According to PET-MAD-S 1.6 (machine-learned potential), thallium cadmium tin telluride (Tl₂CdSnTe₄) [I-42m] has a cell volume V (Z = 2) of 542.3 Å³. At the optB86b-vdW level, C15 ZrFe₂ shows a cell volume V (Z = 8) of 338.6 Å³ and a volume per atom of 14.11 Å³. At the DFT (PBEsol) level, LuScB₂O₆ [R-3] shows a cell volume V (hexagonal axes) of 316.3 Å³, a number of formula units Z of 3 and a volume per atom of 10.54 Å³. According to r²SCAN+rVV10, sodium magnesium uranium telluride (Na₃Mg₂UTe₆) [C2/m] has a cell volume V of 706.1 Å³, a number of formula units Z of 2 and a volume per atom of 29.42 Å³. At the PET-OMAD-S (machine-learned potential) level, KNaCdSnS₄ [I-4] shows a cell volume V (16 atoms) of 422.9 Å³. According to r²SCAN+rVV10, gallium tin telluride (Ga₂SnTe) [I-42d] has a cell volume V (16 atoms) of 471.8 Å³. According to DFT (r2SCAN), Ag₂SiSe₃ [Cc] has a cell volume V of 572.0 Å³ and a number of formula units Z of 4. At the B3LYP level, Cd₂VO₃(PO₄) [Cm] shows a cell volume V of 301.8 Å³ and a number of formula units Z of 2. According to PET-OMAD-S (machine-learned potential), lanthanum boride (LaB₆) [Pm-3m] has a cell volume V (Z = 1) of 72.26 Å³. At the GFN1-xTB (tight binding) level, InGa₂BP₄ [Pm] shows a cell volume V (Z = 1) of 164.7 Å³. According to DFT (r2SCAN), ZrTi5Mn4 [P4/mmm] has a cell volume V of 149.5 Å³ and a number of atoms in the cell of 10. At the DFT (r2SCAN) level, NdNiAl2 [Cmcm] shows a cell volume V of 304.2 Å³ and a number of formula units Z of 4. According to BEEF-vdW, lanthanum silver cadmium phosphide (LaAgCdP₂) [P3m1] has a cell volume V of 115.4 Å³ and a number of formula units Z of 1. According to DFT (r2SCAN), lanthanum chromium oxide (La₂Cr₃O₁₂) [Fddd] has a cell volume V of 2147 Å³ and a number of formula units Z of 8. According to DFT (r2SCAN), tin mercury zinc telluride (SnHg₂ZnTe₄) [R3m] has a cell volume V (hexagonal axes) of 673.5 Å³, a number of atoms in the cell of 24 and a volume per atom of 28.06 Å³. According to r²SCAN+D3(BJ), HgZnSeS [R3m] has a cell volume V (hexagonal axes) of 286.1 Å³ and a number of formula units Z of 3.